{"compound": "CuFe3P4O16", "space_group": "Pm", "method": "r2SCAN+U shifted to the HSE06 gap", "real part of the refractive index for E ∥ b at 589 nm": 1.78, "n (λ = 589 nm, E at 24° to a)": 1.86, "principal index of refraction at λ = 589 nm with vibration direction 27° from c": 2.59}
{"compound": "TiS2O8", "space_group": "C2/m", "method": "r2SCAN+rVV10 shifted to the HSE06 gap", "real part of the refractive index for E ∥ b at 589 nm": 1.67, "n (λ = 589 nm, E at 44° to a)": 1.91, "principal index of refraction at λ = 589 nm with vibration direction 35° from c": 2.02}
{"compound": "ThAgKS3", "space_group": "Cmcm", "method": "r2SCAN+rVV10 shifted to the HSE06 gap", "refractive index along the a axis at 589 nm": 2.53, "real part of the refractive index for E ∥ b at 589 nm": 2.30, "refractive index at 589 nm for light polarized along c": 2.51}
{"compound": "Fe3Cd2O8", "space_group": "C2", "method": "r2SCAN+U shifted to the HSE06 gap", "n (λ = 589 nm, E nearly ⊥ bc)": 2.77, "principal index of refraction at λ = 589 nm with vibration direction 3° from c": 3.16, "real part of the refractive index for E ∥ b at 589 nm": 3.20}
{"compound": "Fe2PoCl8", "space_group": "C2/m", "method": "r2SCAN+U+rVV10 shifted to the HSE06 gap", "real part of the refractive index for E ∥ b at 589 nm": 2.07, "n (λ = 589 nm, E at 12° to a)": 2.22, "principal index of refraction at λ = 589 nm with vibration direction 13° from c": 2.29}
{"compound": "Sn2MnBaBr8", "space_group": "P-1", "method": "r2SCAN+U+rVV10 shifted to the HSE06 gap", "principal index of refraction at λ = 589 nm with vibration direction 55° from c": 2.20, "index of refraction at 30° to the b-axis for a wavelength of 589 nm": 2.26, "principal index of refraction at λ = 589 nm with vibration direction 35° from c": 2.30}
{"compound": "PtLi2I6", "space_group": "R-3", "method": "r2SCAN shifted to the HSE06 gap with spin–orbit coupling", "ordinary index n_o at 589 nm (E ⊥ c)": 3.17, "refractive index at 589 nm for light polarized along c": 3.28}
{"compound": "PuYSr2O6", "space_group": "P2_1/c", "method": "r2SCAN shifted to the HSE06 gap", "principal index of refraction at λ = 589 nm with vibration direction 51° from c": 2.00, "real part of the refractive index for E ∥ b at 589 nm": 2.01, "n (λ = 589 nm, E at 16° to a)": 2.01}